First-principles data

Formula; Space group; Theory; Remark; Density of states within about 0.2 eV of the Fermi level [states/eV per atom]; Spin polarisation near the Fermi level [%]; Largest spin moment on one atom [μB]
GaNi2Pd; P4/mmm; HSE06; doubtful: it relaxed to a cell whose proportions differ from the given one's by over 8%; 0.245; 4.26; 0.772